{"formula": "Ge3O8Pb2", "sg": "C2/m, No. 12", "xc": "HSE06+BSE", "BSE refractive index at 589 nm": 2.191}
{"formula": "thortveitite-type Ge2In2O7", "sg": "C2/m, No. 12", "xc": "HSE06+BSE", "BSE refractive index at 589 nm": 1.993}
{"formula": "AlB4N5", "sg": "I-4, No. 82", "case": "at 2 GPa", "xc": "HSE06+BSE", "BSE refractive index at 589 nm": 2.147}
{"formula": "zinc-blende MgSe", "sg": "F-43m", "case": "+1% biaxial strain in the (110) plane", "xc": "HSE06+BSE", "BSE refractive index at 589 nm": 2.455, "experiment": "unstrained MgSe (rock salt, Fm-3m): refractive index = 2.44 (at 589 nm)"}
{"formula": "Mg2RuH6", "sg": "Fm-3m", "case": "at 12 GPa", "xc": "HSE06+BSE", "BSE refractive index at 589 nm": 2.479}
{"formula": "ordered GaSi0.5Ge0.5O3", "sg": "P31m, No. 157", "case": "at 6 GPa", "xc": "HSE06+BSE", "BSE refractive index at 589 nm": 1.933}
{"formula": "cubic F2Sr", "sg": "Fm-3m, No. 225", "case": "started as Pnma", "xc": "HSE06+BSE", "remark": "doubtful: a label or description may not fit the structure that was computed", "BSE refractive index at 589 nm": 1.567, "experiment": "refractive index = 1.438 (single crystal, at 589 nm, undoped, refractometer)"}